Simulation summary

Ba1 F7 Ti1 Zn1 in P21/c / r2SCAN+U / cell volume V (Z = 4) 536.8 Å³ / volume per atom 13.42 Å³
bcc potassium / DFT (r2SCAN) / cell volume V (2 atoms) 152.8 Å³
VO2 in I41/amd / SevenNet-l3i5 (machine-learned potential) / cell volume V (Z = 4) 138.0 Å³
WC (tungsten carbide) in P63/mmc / BLYP / cell volume V (Z = 2) 44.01 Å³ / volume per atom 11.00 Å³
Ca1 Pb4 Te5 in I4/m / GFN1-xTB (tight binding) / cell volume V 582.7 Å³ / number of formula units Z 2
ordered In0.5Ga0.5Se in Cm / PET-OMAD-S+D3(BJ) (machine-learned potential) (remark: doubtful: it relaxed to a cell whose proportions differ from the given one's by over 8%) / cell volume V (16 atoms) 379.6 Å³ / volume per atom 23.72 Å³
MgNi2Al in P4/mmm / hybrid DFT (HSE06) / cell volume V 51.12 Å³ / number of formula units Z 1 / volume per atom 12.78 Å³
Ag2 Pd5 Se1 in I4mm / HSE03+SOC / cell volume V (16 atoms) 261.9 Å³ / volume per atom 16.37 Å³
C1 In2 S1 in I-42d / DFT (r2SCAN) / cell volume V (16 atoms) 332.2 Å³
K1 La1 O6 Sn2 in P4/mmm / SCAN / cell volume V (10 atoms) 133.6 Å³ / volume per atom 13.36 Å³
Al1 In2 N3 in P-3m1 / MACE-MPA-0 (machine-learned potential) / cell volume V (Z = 2) 137.8 Å³
Ba2OTe in P4/nmm / DFT (PBEsol) / cell volume V (8 atoms) 247.5 Å³
Ag1 Bi1 Li2 O4 in C2/m / DFT (r2SCAN) / cell volume V 218.6 Å³ / number of formula units Z 2
SrCuAs in P4/nmm / PBEsol0 / cell volume V 128.6 Å³ / number of atoms in the cell 6
Ga1 Lu1 O4 Sr1 in I4mm / DFT (PBE) / cell volume V (14 atoms) 176.7 Å³ / volume per atom 12.62 Å³
La2 Mo1 Sb1 Te2 in P-4m2 / DFT (PBE) / cell volume V (Z = 1) 176.5 Å³ / volume per atom 29.41 Å³
Pd1 Ru2 Si2 in P4/mbm / SevenNet-0 (machine-learned potential) / cell volume V (Z = 2) 135.7 Å³ / volume per atom 13.57 Å³
LiIn2SbTe2 in I-4m2 / DFT (PBEsol) / cell volume V 396.8 Å³ / number of formula units Z 2 / volume per atom 33.07 Å³
Ag2 Sr1 Zn1 in R-3m / PET-OMat-S (machine-learned potential) / cell volume V (hexagonal axes) 298.2 Å³ / number of formula units Z 3
WAl in I41/amd / EAM (force field) (remark: doubtful) / cell volume V 138.7 Å³ / number of formula units Z 4
Mn2P (dimanganese phosphide) in I4/mcm / hybrid DFT (HSE06) / cell volume V (Z = 4) 124.3 Å³ / volume per atom 10.36 Å³
YAlBN3 in P3m1 / r2SCAN+rVV10 / cell volume V 67.10 Å³ / number of formula units Z 1
post-perovskite MgGeO3 in Cmcm / MACE-MPA-0 (machine-learned potential) / cell volume V 188.4 Å³ / number of formula units Z 4
C1 Cu4 O6 Si1 in C2 / WC / cell volume V (24 atoms) 332.0 Å³
3R-molybdenum disulphide / PET-OMat-S+D3(BJ) (machine-learned potential) / cell volume V (hexagonal axes) 157.1 Å³ / number of atoms in the cell 9
Rh6Al5Si in Immm / DFT (r2SCAN) / cell volume V 315.1 Å³ / number of atoms in the cell 24 / volume per atom 13.13 Å³
MnFe3Ir3Pd in C2/m / DFT (r2SCAN) / cell volume V 219.2 Å³ / number of atoms in the cell 16 / volume per atom 13.70 Å³
Bi1 Ti1 W8 in P4/nmm / DFT (r2SCAN) / cell volume V (Z = 2) 347.8 Å³
Si3GeC2O4 in C2 / MACE-MPA-0+D3(BJ) (machine-learned potential) (remark: doubtful: it relaxed to a cell whose proportions differ from the given one's by over 8%) / cell volume V 243.8 Å³ / number of formula units Z 2
C5 Mo1 Si2 W2 in P3m1 / DFT (PBEsol) / cell volume V 116.8 Å³ / number of atoms in the cell 10
As3 Bi2 Br3 Sc2 in C2/m / PBE+D3(BJ) / cell volume V 544.5 Å³ / number of atoms in the cell 20
Be6 S2 Se5 Zn1 in R3m / hybrid DFT (HSE06) / cell volume V (hexagonal axes, Z = 3) 716.6 Å³